C12H11NO3S2 (P21) / r2SCAN+rVV10 / hole mass (along b): 40 m_e
intermetallic MnFe5 (Cmmm) / r2SCAN meta-GGA / absorption of a small sphere in water (400 to 700 nm): 16 μm²/μm³ / absorption of a small sphere in water (700 to 1350 nm): 7.1 μm²/μm³
CsH2Br3 (C2/c) / r2SCAN+rVV10 / field gradient Vzz (Cs): 4.26 ×10²¹ V/m² / field gradient's asymmetry (Cs): 0.19 / quadrupole coupling size (Cs): 0.354 MHz / highest NQR line (Cs): 0.075 MHz / field gradient Vzz (H): 0.88 ×10²¹ V/m² / field gradient's asymmetry (H): 0.04
SrP2 (P21/c), As on P's site, site 4e at 0.43 0.6 0.28, in the growth that favours it most / r2SCAN with HSE06 band edges / formation energy with Fermi level in mid gap: 0.13 eV